DFT results

[r2SCAN] Pr3RuO7 (space group Amm2), (100) surface, ending in 2 O over PrRu and, on the other side, ending in Pr2O3 over 2 O: mean surface energy γ = 1.23 J/m^2, position of filled surface states above the valence band edge = 0.74 eV, tensile surface stress averaged over both faces and all in-plane directions = 0.2 N/m
[r2SCAN] Ba6Ga5O (space group R-3c), (10-11) surface, Ga-terminated, with Ga, Ba, Ba, Ga and Ba beneath and, on the other side, Ba-terminated, with Ba and O beneath: mean surface energy γ = 0.65 J/m^2, tensile surface stress averaged over both faces and all in-plane directions = 0.5 N/m
[r2SCAN] NiAuF (space group Cmc2_1), (010) surface, terminated by half a layer of Ni, with F beneath and, on the other side, terminated by half a layer of Ni, with Au beneath: mean surface energy γ = 1.20 J/m^2, tensile surface stress averaged over both faces and all in-plane directions = -0.8 N/m
[r2SCAN] EuTl3 (space group Pm-3m), (100) surface, EuTl-terminated, with 2 Tl beneath and, on the other side, terminated by 2 Tl, with EuTl beneath: mean surface energy γ = 0.59 J/m^2, tensile surface stress averaged over both faces and all in-plane directions = 0.7 N/m